Computed values

compound & space group & case & theory & remark & result \\
\hline
RuAuF$_{6}$ & R$\bar{3}$ & - & r2SCAN meta-GGA & elastically unstable & theoretical density 5.89 g/cm3 \\
WHfN$_{2}$ & P4/mmm & no spin & r2SCAN meta-GGA & - & theoretical density 14.95 g/cm3; cohesive energy per atom 6.81 eV/atom; DOS(E$_{F}$) 0.561 per eV per atom \\
SnPd$_{3}$ & Pmmn & - & r2SCAN meta-GGA & - & theoretical density 11.31 g/cm3; average nearest-neighbor distance 2.792 Å; lattice parameter a 4.632 Å; lattice constant b 5.769 Å; unit-cell parameter c 4.811 Å; average distance from Pd to its 12 nearest neighbors 2.836 Å \\
ZrK$_{2}$Rb$_{2}$Po$_{4}$ & P$\bar{4}$ & - & r2SCAN meta-GGA & - & theoretical density 4.52 g/cm3; energy relative to competing phases 31 meV per atom; cohesive energy per atom 2.97 eV/atom \\
MnSrO$_{3}$ & Pm$\bar{3}$m & - & r2SCAN meta-GGA & - & theoretical density 5.81 g/cm3; energy relative to competing phases 38 meV per atom; cohesive energy per atom 5.30 eV/atom \\
amorphous Zr67Lu33 oxynitride with 50% N & - & - & r2SCAN+rVV10 & a learned potential made the glass & mass per unit volume 6.73 g/cm3 \\
melt-quenched amorphous Sb$_{9}$Te$_{54}$Se$_{37}$ & - & - & r2SCAN+rVV10 & a learned potential made the glass & mass per unit volume 5.37 g/cm3 \\
melt-quenched amorphous (SiO$_{2}$)$_{0.974}$(La$_{2}$O$_{3}$)$_{0.026}$ & - & - & r2SCAN+rVV10 & a learned potential made the glass; the cells have voids & mass per unit volume 2.38 g/cm3 \\
Cs6Li5AlAs2Te2Se2 & Ibam & - & r2SCAN+rVV10 & - & theoretical density 4.31 g/cm3; energy relative to competing phases 15 meV per atom; cohesive energy per atom 2.98 eV/atom \\
InRbI$_{4}$ & R3c & - & r2SCAN+rVV10 & - & theoretical density 4.31 g/cm3 \\
BaCd4Al12Se9S12 & Fmm2 & - & r2SCAN meta-GGA & - & theoretical density 3.55 g/cm3; energy relative to competing phases 28 meV per atom; cohesive energy per atom 3.96 eV/atom \\
Au$_{2}$RbCs$_{3}$P$_{2}$ & Pm & - & r2SCAN meta-GGA & - & theoretical density 5.683 g/cm3; average nearest-neighbor distance 3.007 Å; lattice parameter a 6.500 Å; lattice constant b 6.648 Å; unit-cell parameter c 6.751 Å; conventional unit cell angle β 109.7 deg \\